Simulation summary

When Cd4S3Se (Pmmm) is calculated with HSE03, the cell volume is 168.5 Å³ and the number of atoms in the cell is 8.
When InGaAlBP4 (I-4) is calculated with SCAN, the cell volume is 301.9 Å³ and the number of formula units Z is 2.
We ran MACE-MPA-0 (machine-learned potential) on Hf5RhCo4 (P4/mmm, tetragonal) and found that its cell volume (Z = 1) is 159.9 Å³ and its volume per atom is 15.99 Å³.
We ran r2SCAN+SOC on BaAg2SiS2Te2 (C2) and found that its cell volume is 443.4 Å³ and its number of atoms in the cell is 16.
When PbCdSn2TeSe3 (Pmmm, orthorhombic) is calculated with MACE-MPA-0 (machine-learned potential), the cell volume (Z = 1) is 228.2 Å³.
When HfZr2TiN4 (Pmmm, orthorhombic) is calculated with SevenNet-0 (machine-learned potential), the cell volume is 92.61 Å³ and the number of atoms in the cell is 8.
We ran SevenNet-l3i5 (machine-learned potential) on Mg2ScPO2 (I4/mmm, tetragonal) and found that its cell volume is 164.4 Å³ and its number of formula units Z is 2.
We ran PBE+D3(BJ) on silica (SiO2) (Pna21, orthorhombic) and found that its cell volume (12 atoms) is 172.9 Å³.